Computed values

We ran optB88-vdW on Ba3BiAs4 (No. 71) (remark: without LO-TO splitting) and found that its highest phonon wavenumber at q = 0 (without LO–TO splitting) is 216 cm^-1.